According to GLLB-SC, Cd3Be2Se5 (space group Imm2) has a theoretical band-gap energy of 2.31 eV.

At the r2SCAN meta-GGA level, LiTaO2 (space group P-6m2) shows a total magnetic moment per atom of 0.00 Bohr magnetons per atom.

According to r2SCAN+U, K3CrF6 (space group Fm-3m) has a first-neighbor distance r(Cr–F) of 1.91 Å and a first-neighbor distance r(K–F) of 2.46 Å.

At the r2SCAN+U level, NiU3O10 (space group P-1) shows a K/μ of 2.15, a vl of 4.79 km s⁻¹, a shear sound velocity of 2.57 km s⁻¹, a mean acoustic wave velocity of 2.87 km s⁻¹, a θ_Debye of 351 K and a minimum lattice contribution to the thermal conductivity of 0.93 W m-1 K-1.

At the r2SCAN meta-GGA level, Hf5Ga3 (space group P6_3/mcm) shows an average energy of a set of vacancies of 2.52 eV.

According to HSE06 hybrid DFT, Cs2PdBr4 (space group P4/mmm) has a theoretical band-gap energy of 2.82 eV.

According to r2SCAN meta-GGA, HoP5O14 (space group C2/c) (remark: 4f levels left out) has an energy above hull (E_hull) of 0.0 meV atom⁻¹ and a crystallographic density Dx of 3.54 g/cm³.

According to r2SCAN+rVV10, CsLaTe2 (space group C2/m) has a volume per atom of 42.6 Å^3/atom.

According to r2SCAN meta-GGA, TiTc (space group Pm-3m) has a r2SCAN work of adhesion to Cu(001) of 3.59 J/m^2.

At the r2SCAN+rVV10 level, C3H9NO3S (space group P212121) shows an energy above hull (E_hull) of 128 meV atom⁻¹, a cohesive energy (E_coh) of 4.10 eV/atom and a crystallographic density Dx of 1.65 g/cm³.

According to r2SCAN meta-GGA, YPtGeSi (space group Cmcm) has an average interband ε₂ between 800 and 2500 nm of 32.

At the r2SCAN+rVV10 level, R-3m KLaTe2(10-11) on F-43m InAs(110) shows a work per unit area to separate the interface into two free surfaces of 0.38 J/m^2, a smallest cross-interface atomic separation of 2.89 Å and an interfacial dipole shift of -0.96 eV.

According to r2SCAN meta-GGA, LaPd5Sn (space group P4/mmm) has a formation energy of -0.65 eV/atom.

At the spin-polarised G₀W₀@HSE06 level, VP2O7 (space group P21) shows an E(lowest unoccupied d) − E_CBM (G₀W₀/HSE06) of 0.00 eV.

At the r2SCAN+rVV10 level, NiCoMnTe3 (space group P21/m) shows an electronic DOS at the Fermi energy of 0.38 per eV per atom.

At the r2SCAN+U+rVV10 level, HgMnTc2O8 (space group P-3m1) shows a Mn spin moment magnitude (with SOC) of 4.14 μ_B.